Within DFT-r2SCAN, BaPd3Sn2 [P6mm] is found to have a plasma frequency ω_p of 3.76 eV, a Fermi velocity v_F (rms) of 5.62 ×10⁵ m/s, a λ × ρ_0 of 22.8 ×10⁻¹⁶ Ω m², a minimum plasma energy ħω_p of 3.03 eV, a largest intraband plasma frequency of 4.91 eV and a resistivity × MFP along the best axis of 15.9 ×10⁻¹⁶ Ω m².